First-principles data

Formula & Space group & Theory & Sliding energy barrier [meV/Å^2] & Interlayer sliding barrier (at the harder gap if there are two) [meV/Å^2] \\
\hline
BiSbTe2Se2 & Cm & r²SCAN+rVV10 & 2.47 & 2.86 \\
Nb5Se2 & I4/mmm & r²SCAN+D4 & 6.36 & 6.36 \\